Formula & Symmetry & Theory & Result \\
\hline
tetragonal O$_7$S$_3$Si$_2$Yb$_4$ & I4$_1$/amd & HSE06 & calculated smallest direct band-gap energy E$_g$,dir 0.77 eV \\
triclinic C$_{11}$H$_8$Br$_2$ & P-1 & HSE06 & calculated smallest direct band-gap energy E$_g$,dir 3.28 eV; calculated E$_g$^SOC 3.16 eV \\
orthorhombic Br$_2$ITl$_3$ & Immm & HSE06 & calculated smallest direct band-gap energy E$_g$,dir 2.56 eV; calculated E$_g$^SOC 2.27 eV; calculated spin-orbit-corrected direct band-gap energy 2.27 eV \\
trigonal Ba$_3$O$_9$TiZr$_2$ & P-3m1 & HSE06 & calculated smallest direct band-gap energy E$_g$,dir 4.25 eV; calculated E$_g$^SOC 4.04 eV \\